First-principles data

| crystal | space group | system | method | result | experimental value |
|---|---|---|---|---|---|
| Pd5Ag2Au2 | P-1 | - | r²SCAN | mean atomic volume 16 Å³ per atom | - |
| La4As3 | I-43d | (110) surface, ending in half a plane of As over LaAs | r2SCAN+rVV10 | surface energy γ̄ (mean of top and bottom surfaces) 1.13 J/m2; mean surface stress (fxx + fyy)/2 (tension positive) 0.3 N/m | - |
| Br3H3NY | P-1 | - | r2SCAN + spin-orbit coupling | magnitude of the valence-band spin splitting 0.00 meV; linear spin-splitting coefficient for holes 0.00 eV Å; spin-orbit-induced spin splitting in the conduction band 0.00 meV; CB spin-splitting coefficient α 0.00 eV Å | - |
| bismuthinite (bismuth sulphide) | Pnma | +1.5% biaxial strain in the (100) plane | evGW0@r2SCAN | calculated band gap Eg 1.9 eV | unstrained Bi2S3 (Pnma): band gap 1.3 eV (298 K) |